compound  space group  functional  Cr root mean square displacement (1D RMSD) at 298 K [angstrom]  V root mean square displacement (1D RMSD) at 298 K [angstrom]  O root mean square displacement (1D RMSD) at 298 K [angstrom]
CrVO5 (chromium vanadium oxide)  Pnma  r2SCAN+U  0.079  0.082  0.114